Computed values

Within r2SCAN+U, Fr3WF8 [I-42m] is found to have a mean atomic volume of 20 Å3/atom.